Simulation summary

At the r²SCAN level, MgNi3P2 (C2/m) shows a stiffness coefficient c11 of 261 GPa, a stiffness coefficient c12 of 112 GPa, a stiffness coefficient c13 of 128 GPa, a stiffness coefficient c22 of 244 GPa, a stiffness coefficient c23 of 116 GPa and a stiffness coefficient c33 of 220 GPa.
At the r²SCAN level, PdNi (C2/m) shows a stiffness coefficient c11 of 291 GPa, a stiffness coefficient c12 of 136 GPa, a stiffness coefficient c13 of 149 GPa, a stiffness coefficient c22 of 306 GPa, a stiffness coefficient c23 of 148 GPa and a stiffness coefficient c33 of 245 GPa.
At the r2SCAN+rVV10 level, Zn2P2S6 (P-1) shows a stiffness coefficient c45 of 2.1 GPa, a stiffness coefficient c46 of 1.6 GPa and a stiffness coefficient c56 of -2.8 GPa.
According to r2SCAN+rVV10, AuAgTe2S2 (P2/c) has a stiffness coefficient c44 of 18.9 GPa, a stiffness coefficient c55 of 27.0 GPa, a stiffness coefficient c66 of 20.7 GPa, a stiffness coefficient c15 of -0.3 GPa, a stiffness coefficient c25 of -6.4 GPa and a stiffness coefficient c35 of 2.9 GPa.
At the r²SCAN level, CsH2F3 (P212121) shows a stiffness coefficient c11 of 27.9 GPa, a stiffness coefficient c12 of 12.7 GPa, a stiffness coefficient c13 of 13.4 GPa, a stiffness coefficient c22 of 15.4 GPa, a stiffness coefficient c23 of 4.6 GPa and a stiffness coefficient c33 of 13.1 GPa.
According to r2SCAN+rVV10, C12H12BiI3N2 (P-1) has a stiffness coefficient c45 of 0.6 GPa, a stiffness coefficient c46 of 2.4 GPa and a stiffness coefficient c56 of -0.8 GPa.
At the r2SCAN+rVV10 level, C5H5AgO4 (C2/c) shows a stiffness coefficient c44 of 4.1 GPa, a stiffness coefficient c55 of 8.4 GPa, a stiffness coefficient c66 of 8.4 GPa, a stiffness coefficient c15 of -0.9 GPa, a stiffness coefficient c25 of -4.5 GPa and a stiffness coefficient c35 of -0.6 GPa.
According to r²SCAN, Ag2ScF5 (Pnma) has a stiffness coefficient c11 of 88.1 GPa, a stiffness coefficient c12 of 58.4 GPa, a stiffness coefficient c13 of 53.6 GPa, a stiffness coefficient c22 of 129 GPa, a stiffness coefficient c23 of 65.9 GPa and a stiffness coefficient c33 of 85.3 GPa.
At the r²SCAN level, ZrSi64 (P-43m) shows a stiffness coefficient c11 of 158 GPa, a stiffness coefficient c12 of 65.5 GPa and a stiffness coefficient c44 of 68.8 GPa.
According to r²SCAN, Al2AuPtSr (P4/nmm) has a stiffness coefficient c11 of 128 GPa, a stiffness coefficient c12 of 61.5 GPa, a stiffness coefficient c13 of 88.8 GPa, a stiffness coefficient c33 of 122 GPa, a stiffness coefficient c44 of 33.0 GPa and a stiffness coefficient c66 of 15.9 GPa.
According to r²SCAN, LaAs2P3 (P21/m) has a stiffness coefficient c46 of -7.5 GPa.
At the r2SCAN+rVV10 level, ScYTe (P4/nmm) shows a stiffness coefficient c11 of 112 GPa, a stiffness coefficient c12 of 67.7 GPa, a stiffness coefficient c13 of 41.7 GPa, a stiffness coefficient c33 of 132 GPa, a stiffness coefficient c44 of 47.2 GPa and a stiffness coefficient c66 of 80.3 GPa.
At the r2SCAN+rVV10 level, BiMg3Sb (P21/m) shows a stiffness coefficient c11 of 52.5 GPa, a stiffness coefficient c12 of 21.5 GPa, a stiffness coefficient c13 of 13.5 GPa, a stiffness coefficient c22 of 71.5 GPa, a stiffness coefficient c23 of 15.0 GPa and a stiffness coefficient c33 of 48.1 GPa.
At the r²SCAN level, Ba2CuO6H6 (P21/c) shows a stiffness coefficient c46 of 1.6 GPa.
According to r²SCAN, Rh4SrSb2 (P42/mnm) has a stiffness coefficient c11 of 174 GPa, a stiffness coefficient c12 of 117 GPa, a stiffness coefficient c13 of 113 GPa, a stiffness coefficient c33 of 241 GPa, a stiffness coefficient c44 of 65.7 GPa and a stiffness coefficient c66 of 85.4 GPa.
At the r²SCAN level, β-PtO2 (Pnnm) shows a stiffness coefficient c11 of 308 GPa, a stiffness coefficient c12 of 217 GPa, a stiffness coefficient c13 of 162 GPa, a stiffness coefficient c22 of 284 GPa, a stiffness coefficient c23 of 159 GPa and a stiffness coefficient c33 of 489 GPa.
At the r²SCAN level, Sc6SbSe3 (P21/m) shows a stiffness coefficient c44 of 50.1 GPa, a stiffness coefficient c55 of 19.2 GPa, a stiffness coefficient c66 of 46.3 GPa, a stiffness coefficient c15 of -7.3 GPa, a stiffness coefficient c25 of -1.4 GPa and a stiffness coefficient c35 of -13.1 GPa.
At the r²SCAN level, ZnCs2O2 (P21/c) shows a stiffness coefficient c46 of -0.6 GPa.
At the r2SCAN+rVV10 level, Ce2BaRb3S6 (C2/m) shows a stiffness coefficient c44 of 21.8 GPa, a stiffness coefficient c55 of 21.7 GPa, a stiffness coefficient c66 of 25.3 GPa, a stiffness coefficient c15 of -7.8 GPa, a stiffness coefficient c25 of 8.7 GPa and a stiffness coefficient c35 of 0.5 GPa.
According to r2SCAN+rVV10, Ag2Sr3As4 (C2/m) has a stiffness coefficient c46 of 4.4 GPa.
According to r²SCAN, Pd12Fe3Mn (P4/mmm) has a stiffness coefficient c11 of 238 GPa, a stiffness coefficient c12 of 153 GPa, a stiffness coefficient c13 of 152 GPa, a stiffness coefficient c33 of 238 GPa, a stiffness coefficient c44 of 94.5 GPa and a stiffness coefficient c66 of 95.2 GPa.
At the r2SCAN+rVV10 level, CuLa6Te5 (C2/m) shows a stiffness coefficient c11 of 93.5 GPa, a stiffness coefficient c12 of 31.5 GPa, a stiffness coefficient c13 of 47.9 GPa, a stiffness coefficient c22 of 92.7 GPa, a stiffness coefficient c23 of 45.5 GPa and a stiffness coefficient c33 of 76.7 GPa.
According to r²SCAN, DyAsSe (Pnma) has a stiffness coefficient c11 of 144 GPa, a stiffness coefficient c12 of 41.6 GPa, a stiffness coefficient c13 of 43.1 GPa, a stiffness coefficient c22 of 164 GPa, a stiffness coefficient c23 of 53.9 GPa and a stiffness coefficient c33 of 151 GPa.
According to r2SCAN+U and HSE06, SnFeSbO6 (P42nm) has a stiffness coefficient c11 of 263 GPa, a stiffness coefficient c12 of 174 GPa, a stiffness coefficient c13 of 149 GPa, a stiffness coefficient c33 of 436 GPa, a stiffness coefficient c44 of 104 GPa and a stiffness coefficient c66 of 201 GPa.